Simulation summary

At the r2SCAN with HSE06 band edges level, Zr3V on amorphous SiO2 (remark: a learned potential made the glass; doubtful) shows a hole barrier height of 5.629 eV.
At the r2SCAN+rVV10 with HSE06 band edges level, a cubic YH$_2$(111) contact to rhombohedral Bi$_2$Se$_3$(0001) (remark: this method failed a lab check: a barrier's change between two metals on one substrate) shows a hole barrier height of 1.15 eV.